First-principles data

crystal  space group  system  measured  method  Sommerfeld coefficient γ [mJ/(mol K²)]
Ti8Mo2NiPt  I4/mmm, No. 139  under biaxial strain of -0.75% in the (100) plane  -  PBEsol+DMFT  40.96
Ni3GeSe4  Amm2, No. 38  -  -  PBEsol+DMFT  28.616
Ti3In  Pm-3n, No. 223  -  -  PBEsol+DMFT  15.964
Mo2O3  R-3c, No. 167  [11-20] axis strained by +1.5%, remaining dimensions unchanged  -  PBEsol+DMFT  1.185
HfTiRu3  P4mm, No. 99  -  -  PBEsol+DMFT  15.290
CV2  P-3m1, No. 164  uniaxial strain ∥ [0001]: +2.4%  unstrained VC0.5 (alloy, orthorhombic, Pbcn): Sommerfeld coefficient = 2.27 mJ/(mol K²)  PBEsol+DMFT  2.916
Al3Co4Ag  P3m1, No. 156  -  -  PBEsol+DMFT  77.224
V3W5  Im-3m, No. 229  -  -  PBEsol+DMFT  11.448
ordered Hf0.5Zr0.5Mo  Fm-3m, No. 225  using the HfTaMo2 cell parameters  -  PBEsol+DMFT  9.424
Ti3V2N4  C2/m  -  -  PBEsol+DMFT  5.823
Nb4CN  C2/m, No. 12  -  -  PBEsol+DMFT  7.146
Dy2IrRu3Si4  C222, No. 21  -  -  PBEsol+DMFT  9.59